First-principles data

## Cu2MnGeO4 (space group Pc)
PBE+U results
net moment: 0.00 μB/formula unit

## hexagonal As$_{10}$Ni$_{15}$Sm$_{6}$ (space group No. 176)
r2SCAN+rVV10 results
remark: 4f moments left out
net moment: 0.00 μB/formula unit

## monoclinic Se$_{5}$TeTh$_{2}$ (space group No. 6)
r2SCAN+rVV10 results
net moment: 0.00 μB/formula unit

## rhombohedral In$_{5}$LiSe$_{8}$ (space group No. 166)
r²SCAN results
net moment: 0.00 μB/formula unit

## orthorhombic AgCuKNbSe$_{4}$ (space group No. 40)
r2SCAN+rVV10 results
net moment: 0.00 μB/formula unit

## rhombohedral Ba$_{2}$KP (space group No. 166)
r²SCAN results
remark: the magnetic order is undecided
net moment: 0.74 μB/formula unit

## ZnGaPS (space group Pmn21)
r²SCAN results
net moment: 0.00 μB/formula unit

## hexagonal Co$_{2}$IPrY (space group No. 187)
GGA-PBEsol results
remark: 4f moments left out; the magnetic order is undecided
net moment: 0.00 μB/formula unit

## Ti6Co7Al16 (space group Fm-3m)
GGA-PBE results
net moment: 0.00 μB/formula unit

## LiVSi2O6 (space group C2/c)
r2SCAN+U results
net moment: 0.00 μB/formula unit

## tetragonal Ni$_{8}$P (space group No. 139)
GGA-PBE results
net moment: 2.64 μB/formula unit

## orthorhombic CaCuF$_{4}$ (space group No. 36)
r2SCAN+U results
net moment: 0.00 μB/formula unit

## BaSrZn2 (space group R3m)
r2SCAN+rVV10 results
net moment: 0.13 μB/formula unit

## orthorhombic Cs$_{3}$IO$_{4}$ (space group No. 44)
r2SCAN+rVV10 results
net moment: 0.00 μB/formula unit

## orthorhombic Ca$_{4}$Li$_{2}$SiTe$_{3}$ (space group No. 59)
r²SCAN results
net moment: 0.00 μB/formula unit

## monoclinic SrMgP$_{2}$O$_{7}$ (strontium magnesium diphosphate) (space group No. 14)
r²SCAN results
net moment: 0.00 μB/formula unit